Q: What does r²SCAN+rVV10 give for BiSc2F3 (Amm2, #38)?
A: The unit cell volume (Z = 4) is 464.9 Å³.